First-principles data

[r2SCAN] La₃Mg₃IrPt₂ intermetallic [P-62m, No. 189]: spectral width of the hyperbolic regime = 0.00 eV, average imaginary part of the interband relative permittivity (800–2500 nm) = 42
[r2SCAN] LaAl₁₁ intermetallic [I4₁/amd, No. 141]: spectral width of the hyperbolic regime = 0.00 eV, average imaginary part of the interband relative permittivity (800–2500 nm) = 115